We ran r2SCAN meta-GGA on MgTiIr4Zn2 (space group No. 123) and found that its avg. Bader vol. (Mg) is 4.6 Å3, its avg. Bader vol. (Ti) is 8.3 Å3, its avg. Bader vol. (Ir) is 19.8 Å3 and its avg. Bader vol. (Zn) is 10.0 Å3.

When K3Tl4InI8 (space group No. 166) is calculated with r2SCAN+rVV10, the avg. Bader vol. (K) is 22.6 Å3, the avg. Bader vol. (Tl) is 34.1 Å3, the avg. Bader vol. (In) is 33.0 Å3 and the avg. Bader vol. (I) is 55.1 Å3.

When HfTi4Cu (space group No. 123) is calculated with r2SCAN meta-GGA, the avg. Bader vol. (Hf) is 23.3 Å3 and the avg. Bader vol. (Cu) is 18.4 Å3.

We ran r2SCAN meta-GGA on Ag2GeAsSe4 (space group No. 1) and found that its avg. Bader vol. (Ag) is 19.8 Å3, its avg. Bader vol. (Ge) is 18.7 Å3, its avg. Bader vol. (As) is 19.5 Å3 and its avg. Bader vol. (Se) is 25.8 Å3.

When Mg2Ni (space group No. 140) is calculated with r2SCAN meta-GGA, the avg. Bader vol. (Mg) is 8.0 Å3 and the avg. Bader vol. (Ni) is 34.4 Å3.

We ran r2SCAN meta-GGA on Ag2(PF6)F2 (space group No. 164) and found that its avg. Bader vol. (Ag) is 20.2 Å3, its avg. Bader vol. (P) is 2.1 Å3 and its avg. Bader vol. (F) is 13.9 Å3.

We ran r2SCAN meta-GGA on Ba2RuIrGa6 (space group No. 225) and found that its avg. Bader vol. (Ba) is 27.7 Å3, its avg. Bader vol. (Ru) is 21.3 Å3, its avg. Bader vol. (Ir) is 25.2 Å3 and its avg. Bader vol. (Ga) is 20.8 Å3.

When Pt5AgZn6 (space group No. 65) is calculated with r2SCAN meta-GGA, the avg. Bader vol. (Pt) is 18.6 Å3, the avg. Bader vol. (Ag) is 15.8 Å3 and the avg. Bader vol. (Zn) is 10.5 Å3.

We ran r2SCAN meta-GGA on Ca4CrN4 (space group No. 62) and found that its avg. Bader vol. (Ca) is 13.6 Å3, its avg. Bader vol. (Cr) is 14.5 Å3 and its avg. Bader vol. (N) is 19.9 Å3.

We ran r2SCAN meta-GGA on Ba2ScPd7P3 (space group No. 119) and found that its avg. Bader vol. (Ba) is 23.0 Å3, its avg. Bader vol. (Sc) is 10.3 Å3, its avg. Bader vol. (Pd) is 19.4 Å3 and its avg. Bader vol. (P) is 18.2 Å3.

We ran r2SCAN+rVV10 on La6BiAs2S3 (space group No. 12) and found that its avg. Bader vol. (La) is 23.3 Å3, its avg. Bader vol. (Bi) is 41.4 Å3, its avg. Bader vol. (As) is 35.0 Å3 and its avg. Bader vol. (S) is 30.0 Å3.

When ScRh3Al2 (space group No. 164) is calculated with r2SCAN meta-GGA, the avg. Bader vol. (Sc) is 9.1 Å3, the avg. Bader vol. (Rh) is 21.3 Å3 and the avg. Bader vol. (Al) is 6.2 Å3.